Simulation summary

We ran vdW-DF2 on Fe2As in P4/nmm, no. 129 and found that its unit cell volume is 91.62 Å³ and its number of atoms in the cell is 6.